DFT results

| compound | symmetry | system | method | Sommerfeld coefficient [mJ/(mol K²)] |
|---|---|---|---|---|
| V5Sb4 | I4/m, tetragonal | - | PBEsol+DMFT | 26.334 |
| HfTaMn2 | P4/mmm, tetragonal | - | PBEsol+DMFT | 11.728 |
| Ni2Al3 | I4/mmm, tetragonal | uniaxially strained by +1.2% along [100] | PBEsol+DMFT | 3.105 |
| Gd3TiO | P-4m2, tetragonal | - | PBEsol+DMFT | 12.785 |
| MgNbFe2 | Fm-3m, cubic | - | PBEsol+DMFT | 20.964 |
| Co3Ni | I4/mmm, tetragonal | uniaxially strained by -1% along [110] | PBEsol+DMFT | 74.36 |
| Mg3RhPt2In3 | P-62m, hexagonal | (10-10)-oriented surface, 6.7 Å slab | PBEsol+DMFT | 11.520 |
| WV3C2N2 | P-6m2, hexagonal | with the lattice vectors of CrV3C2N2 | PBEsol+DMFT | 15.816 |
| NbW7 | P4/mmm, tetragonal | - | PBEsol+DMFT | 6.736 |
| Co2Au10InSn3 | Cm | - | PBEsol+DMFT | 53.44 |
| Ta3PdIr2 | P4/mmm, tetragonal | - | PBEsol+DMFT | 11.322 |
| Sc2MnCuAl4 | Amm2, orthorhombic | - | PBEsol+DMFT | 45.592 |